tetragonal MgNiIr2B (#123); r²SCAN; cell volume (5 atoms): 64.55 Å³